Computed values

Formula, Space group, Functional, Cell volume (hexagonal axes) [Å³], Number of atoms in the cell, Volume per atom [Å³]
Al2SeS, R3m, DFT (LDA), 535.7, 24, 22.32